First-principles data

Formula & Symmetry & Method & Result \\
\hline
orthorhombic GaLaPdY & Amm2 & r²SCAN & lanthanum electric field gradient (V_zz) 10.2 ×10²¹ V/m²; (V_xx − V_yy)/V_zz at the La site 0.11; abs(C_Q) for La 50.9 MHz; highest ν_NQR(La) 10.9 MHz; yttrium electric field gradient (V_zz) -0.95 ×10²¹ V/m²; (V_xx − V_yy)/V_zz at the Y site 0.36 \\
orthorhombic B13C2Li & Imma & r²SCAN & modulus of rigidity 87.5 GPa; Young modulus 230 GPa; negative ratio of transverse to axial strain 0.31; volumetric mass density 2.32 g/cm^3; bulk modulus under hydrostatic loading 206 GPa; A^U 14 \\